Computed values

| crystal | space group | theory | result |
|---|---|---|---|
| BaZn2Si2 | I4/mmm | DFT-PBEsol | volume of the unit cell (Z = 2) 197.2 Å³ |
| Mg4SeTe3 | Pm | DFT-r2SCAN | unit cell volume 254.3 Å³; number of formula units Z 1 |
| PtPdSi2 | Pmn21, no. 31 | DFT-PBE | cell volume V 121.7 Å³; number of formula units Z 2 |
| Ba4H4At3Cl | I4mm, no. 107 | SCAN+rVV10 | conventional cell volume 694.3 Å³; number of atoms in the cell 24 |